According to r²SCAN+rVV10, Cd2BrCl3 in Pm has a layer exfoliation energy of 11.9 meV Å⁻², an energy cost per atom of exfoliating a layer of 51 meV per atom, a work function difference ΔΦ between the two faces of the monolayer of 0.08 eV, a monolayer thickness t (top to bottom atomic plane) of 3.05 Å and a strain ε of the layer when freed from the bulk of -0.2 %.